Computed values

Crystal, Symmetry, System, Functional, Remark, Result, measured
trigonal dysprosium oxysulfide, "P-3m1, no. 164", -, DFT (r2SCAN), -, bulk over shear modulus 1.82; longitudinal sound speed 5.38 km/s; transverse sound speed 3.03 km/s; mean sound speed 3.37 km/s; Debye temperature 396 K; minimum lattice thermal conductivity 0.99 W/(m K), -
CaC2-III, C2/m, -, DFT (r2SCAN), -, theoretical band gap 2.58 eV, -
rhombohedral Ca2Mn2Ni15 intermetallic, "R-3m, no. 166", -, DFT (r2SCAN), -, theoretical band gap 0.00 eV, -
monoclinic Sr8NiAu2 intermetallic, "C2/m, no. 12", -, DFT (r2SCAN), -, energy of formation -0.29 eV per atom, -
Ba2FeUO6, Fm-3m, -, r2SCAN+U, -, mean Bader basin volume (Ba) 22.4 Å³; mean Bader basin volume (Fe) 7.7 Å³; mean Bader basin volume (U) 14.6 Å³; mean Bader basin volume (O) 13.4 Å³, -
orthorhombic Ba3Pd4P4 (barium palladium phosphide), "Pmmm, no. 47", -, DFT (r2SCAN), -, shear modulus 37 GPa; Young's modulus 98 GPa, -
AlCO2N, C2/c, -, hybrid DFT (HSE06), -, theoretical least direct gap 3.24 eV, -
tetragonal TaFePd14 intermetallic, "P4/mmm, no. 123", -, r2SCAN with spin–orbit coupling, -, magnetic anisotropy constant -0.24 MJ/m³; magnetic anisotropy energy -0.36 meV per magnetic atom; spin magnetisation 0.23 T, -
Mg4Pd2GaAl, P-6, -, DFT-PBEsol, -, volume 17.7 Å³ per atom, -
orthorhombic Zr4CuO2 (zirconium copper oxide), "Cmcm, no. 63", "neutral O vacancy, O-rich", DFT (r2SCAN), -, defect formation energy 5.67 eV, -
Sr2Pd2In, C2/c, -, DFT (r2SCAN), -, "rms displacement at 298 K (In, a) 0.103 Å; rms displacement at 298 K (In, b) 0.105 Å; rms displacement at 298 K (In, c) 0.098 Å", -
trigonal Ag7Au3Zn intermetallic, "P3m1, no. 156", -, DFT (r2SCAN), -, mean Bader basin volume (Ag) 17.4 Å³; mean Bader basin volume (Au) 21.0 Å³; mean Bader basin volume (Zn) 13.0 Å³, -
hexagonal Y3WO9B, "P6_3, no. 173", -, DFT (r2SCAN), -, highest phonon frequency 1382 cm-1; highest longitudinal phonon frequency at gamma 1382 cm-1; mean phonon frequency 418 cm-1; Debye temperature of the mean phonon frequency 802 K; widest phonon gap 323 cm-1; zero point energy 77.7 meV/atom, -
orthorhombic MgBON, "Pca2_1, no. 29", -, hybrid DFT (HSE06), -, theoretical least direct gap 6.03 eV; density 3.26 g/cm³; energy above competing phases 250 meV/atom, -
LiNO2·H2O, P21/c, -, r2SCAN+rVV10, -, energy above hull 78 meV/atom; cohesive energy 3.85 eV/atom; density 1.72 g/cm³, LiNO2(H2O) (phase not stated): density 1.615 g/cm³ (273 K)
ZrMn6Ga2Sn4, P6/mmm, -, DFT (r2SCAN), -, bulk modulus 80 GPa, -
orthorhombic Ni5Cu2Al intermetallic, "Pbam, no. 55", -, DFT (r2SCAN), -, net moment 0.14 μB per atom, -
Ca2BeP2, Cmc21, -, hybrid DFT (HSE06), -, theoretical band gap 0.45 eV, -
monoclinic Ba2RhIr3O12 (barium rhodium iridium oxide), "C2, no. 5", -, hybrid DFT (HSE06), -, sizes of the largest moments within atomic spheres (Ir) 0.72 μB; sizes of the largest moments within atomic spheres (Rh) 0.54 μB; sizes of the largest moments within atomic spheres (O) 0.22 μB, -
amorphous Sn0.6Si0.4O2 on GaN, -, -, dielectric-dependent PBE0, a learned potential made the glass, theoretical insulator gap 4.785 eV, -
cubic Ca3YAu4 intermetallic, "Im-3m, no. 229", -, DFT (r2SCAN), -, states at Fermi level with spin-orbit coupling 0.60 per eV per atom, -
orthorhombic Na3AuGe4 (sodium gold germanide), "Pmmn, no. 59", -, DFT (r2SCAN), -, plasma frequency 1.86 eV; rms Fermi velocity 7.27 ×10⁵ m/s; resistivity times mean free path 139 ×10⁻¹⁶ Ω m²; lowest plasma frequency 0.57 eV; highest plasma frequency 3.08 eV; resistivity times mean free path along best axis 62.4 ×10⁻¹⁶ Ω m², -
monoclinic Sr3Mg2Cu4 intermetallic, "C2/m, no. 12", -, DFT (r2SCAN), "metallic, and in good metals electrons carry most of the heat", bulk over shear modulus 2.51; longitudinal sound speed 3.69 km/s; transverse sound speed 1.88 km/s; mean sound speed 2.11 km/s; Debye temperature 215 K; minimum lattice thermal conductivity 0.49 W/(m K), -
ZnCr2O4(100)/BaSrTi2O6(110) [perovskite (100)] heterostructure, -, -, r2SCAN+rVV10 with HSE06 band edges, -, valence offset (film less substrate) 0.55 eV; conduction offset (film less substrate) 1.50 eV, -
monoclinic PdGeO4, "C2/m, no. 12", native O interstitial, DD-RSH-CAM, -, transition level above valence band (+1/0) 1.64 eV; transition level below conduction band (+1/0) 2.44 eV; transition level above valence band (0/-1) 3.60 eV; transition level below conduction band (0/-1) 0.48 eV, -
tetragonal MgPd14In intermetallic, "P4/mmm, no. 123", "neutral H interstitial defect, 32-atom cell, from the pure elements", hybrid DFT (HSE06), doubtful: it includes the strain energy of another functional's geometry, defect formation energy -0.32 eV, -
Heusler SnRu2Hf, "Fm-3m, no. 225", -, DFT (r2SCAN), -, volume 16.4 Å³ per atom, -
monoclinic C4H4F3LiO6S, "P2_1/c, no. 14", -, r2SCAN+rVV10, -, gap slope with pressure 58.8 meV/GPa; theoretical gap slope with log volume -0.79 eV; theoretical least direct gap slope with log volume -0.79 eV; hydrostatic bulk modulus 13.5 GPa, -
CaFe2O4-type strontium indate, -, electrons, r2SCAN with spin–orbit coupling, -, highest power factor over relaxation time (300 K) 2.1 ×10¹⁰ W/(m K² s); highest power factor over relaxation time (600 K) 5.9 ×10¹⁰ W/(m K² s); highest power factor over relaxation time (900 K) 11 ×10¹⁰ W/(m K² s), -
Bi2ZnO4, C2/m, -, r2SCAN+rVV10, -, energy of formation -1.38 eV per atom, -
(101) tetragonal triuranium silicide surface, -, 9.7 Å film, hybrid DFT (HSE06), doubtful: it includes the strain energy of another functional's geometry, surface energy 1.80 J/m², -
F-43m ZnSe(110) on C2/m PaOBr3(001), -, -, r2SCAN+rVV10, -, work of separation 0.113 J/m²; shortest distance across 3.01 Å; interface dipole 0.287 eV, -